First-principles data

formula & symmetry & system & functional & remark & result \\
\hline
Mo$_{4}$ThRb$_{4}$O$_{16}$ & C2/c, No. 15 & Y$_{\mathrm{Th}}$ center, in the growth that favours it most & r²SCAN with HSE06 band edges & - & formation energy at the VBM for charge state +1 0.80 eV; formation energy at the VBM for charge state 0 1.66 eV; formation energy at the VBM for charge state -1 3.10 eV \\
inverse spinel Mg2SnO4 & Imma & Sb on Sn's site, in the growth that favours it most & r²SCAN with HSE06 band edges & further charges may be stable & formation energy at the VBM for charge state +1 -3.01 eV; formation energy at the VBM for charge state -1 5.76 eV \\
BeSiAsP & I212121 & C on As's site, in the growth that favours it most & r²SCAN with HSE06 band edges & - & formation energy at the VBM for charge state 0 2.29 eV; formation energy at the VBM for charge state -1 2.36 eV \\
La$_{3}$SbS$_{6}$ & Cmc2$_{1}$, No. 36 & La$_{\mathrm{i}}$ center, in the growth that favours it most & r²SCAN+rVV10 with HSE06 band edges & further charges may be stable & formation energy at the VBM for charge state +1 1.79 eV \\
Ho$_{3}$LiGe$_{2}$O$_{8}$F$_{2}$ & C2/c, No. 15 & V$_{\mathrm{F}}$ center, in the growth that favours it most & r²SCAN with HSE06 band edges & further charges may be stable & formation energy at the VBM for charge state +1 -2.52 eV; formation energy at the VBM for charge state 0 2.38 eV; formation energy at the VBM for charge state -1 8.17 eV \\
ordered InAs$_{0.25}$P$_{0.75}$ & Amm2, No. 38 & C$_{\mathrm{P}}$ center, site 4d at 0 0.25 0.62, in the growth that favours it most & r²SCAN+rVV10 with HSE06 band edges & - & formation energy at the VBM for charge state 0 2.98 eV; formation energy at the VBM for charge state -1 3.00 eV \\
3R-MoTe2 & R3m & Te on Mo's site, in the growth that favours it most & r²SCAN+rVV10 with HSE06 band edges & further charges may be stable & formation energy at the VBM for charge state +2 3.16 eV; formation energy at the VBM for charge state 0 2.88 eV; formation energy at the VBM for charge state -1 3.45 eV; formation energy at the VBM for charge state -2 4.53 eV; formation energy at the VBM for charge state -3 5.92 eV; formation energy at the VBM for charge state -4 7.91 eV \\
BeMgSe$_{2}$ & I$\bar{4}$2d, No. 122 & Mg$_{\mathrm{Be}}$ center, in the growth that favours it most & r²SCAN with HSE06 band edges & - & formation energy at the VBM for charge state 0 0.18 eV \\
AgMoO$_{6}$P & P2$_{1}$/c, No. 14 & Cd$_{\mathrm{Ag}}$ center, site 4e at 0.37 0.7 0.86, in the growth that favours it most & r²SCAN with HSE06 band edges & further charges may be stable & formation energy at the VBM for charge state +1 -1.46 eV \\
CdI2-type SnSe$_{2}$ & - & Ni$_{\mathrm{Sn}}$ center, in the growth that favours it most & r²SCAN+rVV10 with HSE06 band edges & - & formation energy at the VBM for charge state +2 0.24 eV; formation energy at the VBM for charge state +1 0.40 eV; formation energy at the VBM for charge state 0 0.61 eV; formation energy at the VBM for charge state -1 1.77 eV \\
CuInZrSe3 & Cmcm & Al on Zr's site, in the growth that favours it most & r²SCAN with HSE06 band edges & - & formation energy at the VBM for charge state 0 1.26 eV; formation energy at the VBM for charge state -1 1.26 eV \\
perovskite CaZrS3 & Pnma & Nb on Zr's site, in the growth that favours it most & r²SCAN with HSE06 band edges & further charges may be stable & formation energy at the VBM for charge state +1 -0.44 eV; formation energy at the VBM for charge state 0 1.00 eV; formation energy at the VBM for charge state -1 2.74 eV; formation energy at the VBM for charge state -2 4.76 eV \\